Q: What does HSE12 give for a niobium substitutional on antimony in trigonal Pd$_2$SbTe$_3$ (P$\bar{3}$) (substitution level 1/6)?
A: The electronic density of states near the Fermi level (within about 0.4 eV) is 0.335 states/eV per atom.

Task: estimate the r²SCAN result for Sc2AsO (R-3m).
Answer: electronic density of states near the Fermi level (within about 0.4 eV) 0.372 states/eV per atom

Q: What does MS-B86bl give for Ti2TaCu6 (P6/mmm)?
A: The electronic density of states near the Fermi level (within about 0.4 eV) is 0.532 states/eV per atom.

Task: estimate the rev-vdW-DF2 result for monoclinic Ta$_5$Si (P2/m).
Answer: electronic density of states near the Fermi level (within about 0.4 eV) 0.806 states/eV per atom

Q: What does LDA give for tetragonal TiPd$_3$Zn$_2$ (P4/mmm)?
A: The electronic density of states near the Fermi level (within about 0.4 eV) is 0.558 states/eV per atom and the maximum local spin moment is 0.000 Bohr magnetons.

Task: estimate the OFR2 result for trigonal NbSeS (P3m1) ((2,2) superlattice).
Answer: electronic density of states near the Fermi level (within about 0.4 eV) 0.548 states/eV per atom

Q: What does BEEF-vdW give for rhombohedral Ag$_9$Al$_5$Ga (R3) (remark: doubtful)?
A: The electronic density of states near the Fermi level (within about 0.4 eV) is 0.265 states/eV per atom.

Task: estimate the SOGGA11 result for monoclinic RhSiS (P2$_1$/c).
Answer: electronic density of states near the Fermi level (within about 0.4 eV) 0.194 states/eV per atom

Q: What does r²SCAN give for In substituting for Sn (site 3 of 3) in Sn5BiSe6 (C2/m) (1 in 20) (remark: doubtful: the cells may differ in a second way, such as a distortion that only some of them made, so their differences needn't come from the stated change)?
A: The electronic density of states near the Fermi level (within about 0.4 eV) is 0.283 states/eV per atom.

Task: estimate the HSE06 result for a fluorine substitutional on nitrogen in tetragonal Nb$_8$N (P4$_2$/mnm) (substitution level 1/4).
Answer: electronic density of states near the Fermi level (within about 0.4 eV) 0.657 states/eV per atom

Q: What does r²SCAN give for orthorhombic SrCa$_3$Ir$_2$Ag$_2$N$_2$ (Fmmm)?
A: The electronic density of states near the Fermi level (within about 0.4 eV) is 0.367 states/eV per atom.

Q: What does BEEF-vdW give for orthorhombic RhCdIn (Imma)?
A: The electronic density of states near the Fermi level (within about 0.4 eV) is 0.377 states/eV per atom and the highest phonon frequency at q = 0 for the cell used in the calculation is 213.9 cm⁻¹.